{"formula": "Ni2VGa", "sg": "Fm-3m", "xc": "optB86b-vdW", "cell volume V (Z = 4) [Å³]": 191.2, "volume per atom [Å³]": 11.95}
{"formula": "In2SnTeO8", "sg": "Cmmm", "xc": "r2SCAN+D3(BJ)-ATM", "unit cell volume [Å³]": 295.6, "number of formula units Z": 2, "volume per atom [Å³]": 12.32}